Compound & Space group & Method & Result \\
\hline
ilmenite TiFeO$_{3}$ & R-3, No. 148 & PET-OMat-S (machine-learned potential) & unit-cell volume (hexagonal axes) 327.7 Å³; number of formula units Z 6 \\
NaTi$_{2}$O$_{4}$ & Fd-3m, No. 227 & r²SCAN & volume of the unit cell (Z = 8) 645.6 Å³ \\
LiGdCu$_{4}$ & F-43m, No. 216 & r²SCAN & conventional cell volume (Z = 4) 359.8 Å³ \\
TiSiSe & P4/nmm, No. 129 & PBEsol & volume of the conventional unit cell 94.50 Å³; number of atoms in the cell 6 \\
PtAgRhAl & Pmmm, No. 47 & r²SCAN & cell volume 59.44 Å³; number of formula units Z 1; volume per atom 14.86 Å³ \\
Ga$_{3}$AlAsSb$_{3}$ & P3m1, No. 156 & LDA & cell volume V 212.3 Å³; number of formula units Z 1 \\
Gd2Ta11Os7 & P2/m & r²SCAN & cell volume 346.0 Å³; number of atoms in the cell 20 \\
VRh & Pm-3m, No. 221 & r2SCAN+rVV10 & unit cell volume (2 atoms) 27.58 Å³ \\
cubic Ag$_{2}$O & - & PBEsol+SOC & cell volume V 104.2 Å³; number of atoms in the cell 6; volume per atom 17.36 Å³ \\
TiNi$_{2}$Au & Fm-3m, No. 225 & PET-OMat-S (machine-learned potential) & unit cell volume (16 atoms) 217.1 Å³ \\
CaThI4Br2 & C2 & rVV10 & cell volume V 660.2 Å³; number of formula units Z 2 \\
TlCu2VO4 & P42/nmc & r²SCAN & conventional cell volume (Z = 2) 272.5 Å³ \\